- Ba6Ni5O15 [R32, rhombohedral]: r²SCAN+U effective density of states in the valence band at 300 K 1.6e+21 cm⁻³, VB1–VB2 splitting in the spin channel of the VBM 0.00 eV, magnitude of the VBM offset between spin channels 0.02 eV
- Na2CaVO(PO4)2 [Pnma, orthorhombic]: r²SCAN+U effective density of states in the valence band at 300 K 9.4e+20 cm⁻³, VB1–VB2 splitting in the spin channel of the VBM 0.00 eV, magnitude of the VBM offset between spin channels 1.09 eV
- Rb2(O2)F2 [P2_1/c, monoclinic]: DFT-r2SCAN effective density of states in the valence band at 300 K 1.9e+21 cm⁻³, VB1–VB2 splitting in the spin channel of the VBM 0.00 eV, magnitude of the VBM offset between spin channels 0.00 eV
- CsTlCuCl6 [C2, monoclinic]: r²SCAN+rVV10 effective density of states in the valence band at 300 K 2e+20 cm⁻³, VB1–VB2 splitting in the spin channel of the VBM 0.39 eV, magnitude of the VBM offset between spin channels 0.15 eV
- Mg2MnF6 [P4_2/mnm, tetragonal]: r²SCAN+U effective density of states in the valence band at 300 K 1.3e+21 cm⁻³, VB1–VB2 splitting in the spin channel of the VBM 0.00 eV, magnitude of the VBM offset between spin channels 2.87 eV
- M-type hexaferrite BaFe12O19: r²SCAN+U effective density of states in the valence band at 300 K 1.9e+20 cm⁻³, VB1–VB2 splitting in the spin channel of the VBM 0.00 eV, magnitude of the VBM offset between spin channels 0.36 eV